Simulation summary

* Os₂NiNa₃O₉ (P3̄m1, No. 164): r2SCAN+U energy above hull (E_hull) 48 meV per atom, DOS(E_F) 0.18 per eV per atom, bare Sommerfeld coefficient 6.1 mJ/(mol K²), density 6.37 g cm⁻³, formation energy with SOC -1.453 eV atom⁻¹
* Sn₄Ga₂Ba (Cmmm, No. 65): r²SCAN energy above hull (E_hull) 136 meV per atom, energy of cohesion 3.16 eV atom⁻¹, DOS(E_F) 0.44 per eV per atom, bare Sommerfeld coefficient 7.21 mJ/(mol K²), density 6.43 g cm⁻³, formation energy with SOC -0.194 eV atom⁻¹
* Cu₂Se₂H (C2/m, No. 12): r2SCAN+rVV10 energy above hull (E_hull) 31 meV per atom, energy of cohesion 3.32 eV atom⁻¹, DOS(E_F) 0.46 per eV per atom, bare Sommerfeld coefficient 5.45 mJ/(mol K²), density 5.58 g cm⁻³
* Sc4RhIr2Ga (R-3m): r²SCAN energy above hull (E_hull) 21 meV per atom, energy of cohesion 5.82 eV atom⁻¹, DOS(E_F) 0.37 per eV per atom, bare Sommerfeld coefficient 7.04 mJ/(mol K²), density 8.96 g cm⁻³, formation energy with SOC -0.978 eV atom⁻¹
* Ga₅Zn₄Ag (C2/m, No. 12): r²SCAN energy above hull (E_hull) 93 meV per atom, energy of cohesion 2.22 eV atom⁻¹, DOS(E_F) 0.30 per eV per atom, bare Sommerfeld coefficient 7.1 mJ/(mol K²), density 7.13 g cm⁻³
* VAcCeN₄ (Cmcm, No. 63): r²SCAN energy above hull (E_hull) 41 meV per atom, energy of cohesion 5.86 eV atom⁻¹, DOS(E_F) 0.07 per eV per atom, bare Sommerfeld coefficient 1.05 mJ/(mol K²), density 8.06 g cm⁻³, formation energy with SOC -1.390 eV atom⁻¹
* NbW8 (I4/mmm): r²SCAN energy above hull (E_hull) 4 meV per atom, energy of cohesion 7.83 eV atom⁻¹, DOS(E_F) 0.35 per eV per atom, bare Sommerfeld coefficient 7.38 mJ/(mol K²), density 17.91 g cm⁻³, formation energy with SOC -0.025 eV atom⁻¹
* IrRh₅ (P4/mmm, No. 123): r²SCAN energy above hull (E_hull) 7 meV per atom, energy of cohesion 5.73 eV atom⁻¹, DOS(E_F) 1.18 per eV per atom, bare Sommerfeld coefficient 16.68 mJ/(mol K²), density 14.17 g cm⁻³, formation energy with SOC -0.013 eV atom⁻¹